Computed values

1. Ga4S3Se3 (P2/m): vdW-DF cell volume 234.8 Å³, number of formula units Z 1
2. Li2SnO2 (C2/c): r²SCAN+rVV10 unit cell volume 480.8 Å³, number of atoms in the cell 40, volume per atom 12.02 Å³
3. Ge2Ga2Te5 (P-3m1): PET-OMat-S (machine-learned potential) volume of the unit cell 254.3 Å³, number of atoms in the cell 9
4. ScGa3N4 (Cm): DFT (PBEsol) volume of the conventional unit cell 193.2 Å³, number of formula units Z 2, volume per atom 12.08 Å³
5. Ir4Cu (R-3m): r2SCAN meta-GGA unit cell volume (hexagonal axes) 206.5 Å³, number of formula units Z 3
6. Ba3InS4Cl (I4/mcm): r²SCAN+rVV10 unit cell volume 1004 Å³, number of formula units Z 4
7. In2NP (R3m): DFT (PBEsol) conventional cell volume (hexagonal axes) 241.8 Å³, number of formula units Z 3
8. AuAl5Si4 (I4/mmm): r2SCAN meta-GGA conventional cell volume (Z = 2) 314.2 Å³, volume per atom 15.71 Å³